compound & space group & method & result \\
\hline
trigonal CoO$_6$TiW & P$\bar{3}$1c & r2SCAN+U & W–O nearest-neighbor distance 1.92 angstrom; Ti–O nearest-neighbor distance 1.96 angstrom; Co–O nearest-neighbor distance 2.14 angstrom \\
CsCaRhF6 & Imma & DFT (r2SCAN) & Rh–F nearest-neighbor distance 1.97 angstrom; Ca–F nearest-neighbor distance 2.21 angstrom; Cs–F nearest-neighbor distance 3.14 angstrom \\
tetragonal BiPdSb & P4/nmm & r2SCAN+rVV10 & Pd–Sb nearest-neighbor distance 2.80 angstrom; Pd–Bi nearest-neighbor distance 2.98 angstrom \\
orthorhombic Ag$_2$CaSe$_4$Sn & I222 & r2SCAN+rVV10 & Sn–Se nearest-neighbor distance 2.54 angstrom; Ag–Se nearest-neighbor distance 2.56 angstrom; Ca–Se nearest-neighbor distance 3.00 angstrom \\
hexagonal Bi$_3$CuY$_5$ & P$\bar{6}$2m & r2SCAN+rVV10 & shortest Cu–Cu bond length 2.75 angstrom; Y–Cu nearest-neighbor distance 2.79 angstrom; Y–Bi nearest-neighbor distance 3.14 angstrom; shortest Y–Y bond length 3.21 angstrom \\
tetragonal CoCuTi & I4mm & DFT (r2SCAN) & Ti–Co nearest-neighbor distance 2.51 angstrom; Co–Cu nearest-neighbor distance 2.55 angstrom \\
Zn3(VO)2(PO4)4 & Fmm2 & DFT (r2SCAN) & P–O nearest-neighbor distance 1.48 angstrom; V–O nearest-neighbor distance 1.56 angstrom; Zn–O nearest-neighbor distance 1.88 angstrom \\
Nb5Mn & P4/mmm & DFT (r2SCAN) & Nb–Mn nearest-neighbor distance 2.77 angstrom; shortest Nb–Nb bond length 2.84 angstrom \\